HISS predicts that PdCo3SiGe3 (Cm) has a volume of the conventional unit cell of 208.8 Å³ and a number of atoms in the cell of 16.